Calculated properties

When K3V2Br2F5 (I4/mmm) is calculated with r2SCAN+U, the total magnetic moment per atom is 0.0 Bohr magnetons per atom.
We ran r2SCAN+rVV10 on RhSiSb (P1) and found that its total magnetic moment per atom is 0.0 Bohr magnetons per atom.
When Ti2Ag3 (I4/mmm) is calculated with LDA, the total magnetic moment per atom is 0.1 Bohr magnetons per atom.
We ran r2SCAN+U on Na2Co(HPO3)2 (P212121) and found that its total magnetic moment per atom is 0.0 Bohr magnetons per atom.
We ran WC on Ni2CoAl3 (Cmmm) (lattice fixed to that of Ru2CoAl3) and found that its total magnetic moment per atom is 0.1 Bohr magnetons per atom.
We ran r2SCAN on MnGeOTe (P21/m) and found that its total magnetic moment per atom is 0.0 Bohr magnetons per atom.
When InZr2SbTe2 (P-4m2) is calculated with r2SCAN, the total magnetic moment per atom is 0.0 Bohr magnetons per atom.
When UIClF (R3m) is calculated with r2SCAN+rVV10, the total magnetic moment per atom is 0.0 Bohr magnetons per atom.
When CsCrP2Se5S2 (C2) is calculated with r2SCAN+rVV10, the total magnetic moment per atom is 0.0 Bohr magnetons per atom.
When NaCr3O8 (C2/m) is calculated with r2SCAN+U, the total magnetic moment per atom is 0.0 Bohr magnetons per atom.
When Hf5Fe4Pd (P4/mmm) is calculated with r2SCAN, the total magnetic moment per atom is 0.0 Bohr magnetons per atom.
We ran r2SCAN+rVV10 on LaYBi (P4/nmm) and found that its total magnetic moment per atom is 0.0 Bohr magnetons per atom.
When MnNi3 (C2/m) is calculated with r2SCAN, the total magnetic moment per atom is 1.4 Bohr magnetons per atom. When MnNi3 (Cu3Au type, Pm-3m) is measured, the saturation moment per atom is 1.1 μB (0 K, ordered).
We ran r2SCAN on MgTi2CrIr2Al2 (P-4m2) and found that its total magnetic moment per atom is 0.1 Bohr magnetons per atom.
When Ba2Al2Se5 (C2/c) is calculated with r2SCAN+rVV10, the total magnetic moment per atom is 0.0 Bohr magnetons per atom.
When KTlRe2O8 (P-1) is calculated with r2SCAN, the total magnetic moment per atom is 0.0 Bohr magnetons per atom.
When Y4In3Te9 (R-3m) is calculated with vdW-DF3-opt2, the total magnetic moment per atom is 0.0 Bohr magnetons per atom.
We ran r2SCAN+rVV10 on Ba6PdIn (C2/m) and found that its total magnetic moment per atom is 0.2 Bohr magnetons per atom.
When Sr2CoReO6 (R-3) is calculated with r2SCAN+U, the total magnetic moment per atom is 0.2 Bohr magnetons per atom.
When RbCaVI2Cl4 (C2) (collinear AFM, moments changing sign from one (110) plane to the next) is calculated with WC, the total magnetic moment per atom is 0.0 Bohr magnetons per atom.
We ran r2SCAN+rVV10 on Ge2Te3 (C2) and found that its total magnetic moment per atom is 0.0 Bohr magnetons per atom.
We ran r2SCAN+U on AlCrO3 (C2/c) and found that its total magnetic moment per atom is 0.0 Bohr magnetons per atom.
We ran r2SCAN on ordered Sn0.5Si0.5Se2 (I-4) and found that its total magnetic moment per atom is 0.0 Bohr magnetons per atom.
When ZrO2 (zirconium(IV) oxide) (P21/m) is calculated with r2SCAN, the total magnetic moment per atom is 0.0 Bohr magnetons per atom.
When HoCo3Cu2 (P6/mmm) is calculated with LDA, the total magnetic moment per atom is 1.3 Bohr magnetons per atom.
When BaAg3AlSi (P-6m2) is calculated with PBEsol, the total magnetic moment per atom is 0.0 Bohr magnetons per atom.
When MgMn2Pt3 (P4/mmm) is calculated with r2SCAN, the total magnetic moment per atom is 0.0 Bohr magnetons per atom.
We ran r2SCAN+U on NiPaF6 (Fm-3m) and found that its total magnetic moment per atom is 0.4 Bohr magnetons per atom.
We ran r2SCAN+D4 on BiHgSbS4 (C2/m) and found that its total magnetic moment per atom is 0.0 Bohr magnetons per atom.
When Rb4MnBr6 (R-3c) is calculated with r2SCAN+U+rVV10, the total magnetic moment per atom is 0.0 Bohr magnetons per atom.
When the (100) facet of Mn2Fe3Ni2 (C2/m) (film thickness 14.8 Å) is calculated with SCAN+rVV10 (remark: not the ground state), the total magnetic moment per atom is 2.2 Bohr magnetons per atom.
When Ni3As2 (P-4m2) is calculated with r2SCAN, the total magnetic moment per atom is 0.0 Bohr magnetons per atom.